Calculated properties

## SrPb [Cmcm]
DFT (LDA) results
unit cell volume (8 atoms): 271.0 Å³

## orthorhombic AgNi2Cu2 [Fmm2]
EAM (force field) results
cell volume V (Z = 4): 256.7 Å³

## rhombohedral Bi2S3 [R-3m]
r²SCAN+rVV10 results
unit cell volume (hexagonal axes): 393.0 Å³
number of atoms in the cell: 15
volume per atom: 26.20 Å³

## rhombohedral Ba3Cr2WO9 [R-3m]
r²SCAN+U+rVV10 results
cell volume (hexagonal axes): 616.0 Å³
number of formula units Z: 3
volume per atom: 13.69 Å³